Computed values

(001)-oriented monoclinic SnGe2Si2 surface (C2/m), 11.0 Å slab, dangling bonds saturated with H by DFT-LDA (remark: doubtful: it includes the strain energy of another functional's geometry) => surface energy relative to the bulk and H2 molecules 0.382 J/m²